{"compound": "PtZnIn4", "space_group": "P4/mmm, #123", "method": "r2SCAN meta-GGA", "compression modulus [GPa]": 72}
{"compound": "VPt12In3", "space_group": "P4/mmm, #123", "method": "r2SCAN meta-GGA", "magnetization M [μ_B/atom]": 0.05}
{"compound": "YMnInSe3", "space_group": "P2_1/m, #11", "method": "r²SCAN+rVV10", "zz component of the In electric-field-gradient tensor in its principal axis system [×10²¹ V/m²]": 3.71, "η_Q(In)": 0.53, "In quadrupolar coupling magnitude [MHz]": 69.2, "highest NQR transition frequency for In [MHz]": 11.3}
{"compound": "FeRh5Ga2", "space_group": "I4/mmm, #139", "method": "r2SCAN meta-GGA", "single-crystal elastic constant C11 [GPa]": 328, "single-crystal elastic constant C12 [GPa]": 148, "single-crystal elastic constant C13 [GPa]": 196, "single-crystal elastic constant C33 [GPa]": 292, "single-crystal elastic constant C44 [GPa]": 137, "single-crystal elastic constant C66 [GPa]": 115}
{"compound": "Ba2InAlSe5(100) surface", "space_group": "Cmc2_1, #36", "system": "Ba2InAlSe5-terminated, with Ba2InAlSe5 beneath", "method": "r²SCAN+rVV10", "energy of occupied surface states above the valence band maximum [eV]": 0.21, "mean in-plane tensile surface stress [N/m]": 0.1}
{"compound": "HgPb4S5", "space_group": "R-3m", "method": "r²SCAN+rVV10", "E_f [eV/atom]": -0.61}
{"compound": "ZrNb2As", "space_group": "Cmcm, #63", "method": "r2SCAN meta-GGA", "ε_2^inter(3 eV)": 16, "ε_2^inter(5 eV)": 12}
{"compound": "Pm-3m Rb3AuO(110) on Pbca ZnAs(010)", "method": "r²SCAN+rVV10", "work of separation [J m-2]": 0.37, "minimum atom–atom distance between film and substrate [angstrom]": 3.45}
{"compound": "SrSi6(100) surface", "space_group": "Cmcm, #63", "system": "SrSi6-terminated, with SrSi6 beneath", "method": "r2SCAN meta-GGA", "change in distance of the outermost Sr atoms from the slab midplane on relaxation [angstrom]": 0.23}
{"compound": "GaAl3As2Sb2", "space_group": "P3m1", "system": "+2.25% shear strain between [0001] and [11-20]", "method": "DFT (PBEsol)", "lowest Γ-point phonon frequency excluding acoustic modes (imaginary reported as negative) [cm^-1]": 40.38}
{"compound": "Sr2PdAuAl4", "space_group": "Amm2, #38", "method": "r2SCAN meta-GGA", "remark": "metallic, and in good metals electrons carry most of the heat", "B/G ratio": 1.60, "v_l [km s⁻¹]": 4.43, "v_t [km s⁻¹]": 2.59, "Debye sound velocity v_D [km s⁻¹]": 2.87, "Debye temperature [K]": 302, "minimal lattice thermal conductivity (k_min) [W/m·K]": 0.67}
{"compound": "TaVO4", "space_group": "P2/c, #13", "method": "r²SCAN+U", "computed energy band gap [eV]": 1.52}
{"compound": "Hf4Pd7Ga6", "space_group": "Im-3m", "method": "r2SCAN meta-GGA", "ε_2^inter(3 eV)": 16, "ε_2^inter(5 eV)": 11}
{"compound": "Ba on BAs(001)", "method": "r²SCAN with HSE06 band edges", "remark": "this method failed a lab check: a barrier's change between two contacts on one III–V crystal; this method failed a lab check: a barrier's change between two nitrides or other such compounds on Si or Ge", "Schottky barrier height for electrons [eV]": 1.42, "Schottky barrier height for holes [eV]": 0.34}
{"compound": "Ba4NpZr3O12", "space_group": "Im-3m, #229", "method": "r²SCAN+U", "Bader partial charge averaged over Ba sites [e]": 1.58, "Bader partial charge averaged over Np sites [e]": 2.46, "Bader partial charge averaged over Zr sites [e]": 2.64, "Bader partial charge averaged over O sites [e]": -1.39}
{"compound": "TaTi2Si3C6", "space_group": "P3m1, #156", "method": "DFT (PBEsol)", "spectral reflectance at 589 nm [%]": 39.33, "refractive index at 589 nm": 3.971, "optical extinction coefficient at a wavelength of 589 nm": 1.212, "refractive index at 193 nm": 1.995, "optical extinction coefficient at a wavelength of 193 nm": 1.742}